Simulation summary

[r2SCAN+rVV10] Bi2MnSnS6 [P-1]: largest site-resolved magnetic moment = 4.27 Bohr magnetons, μ0M = 0.00 T, energetic preference for ferromagnetism over the lowest-lying alternative ordering = -26 meV per magnetic atom
[r2SCAN meta-GGA] Hf-Zr-Fe compound HfZr2Fe9 [No. 166]: largest site-resolved magnetic moment = 2.60 Bohr magnetons, μ0M = 1.24 T, magnitude of the spin polarization at the Fermi level = 18 %, energetic preference for ferromagnetism over the lowest-lying alternative ordering = 125 meV per magnetic atom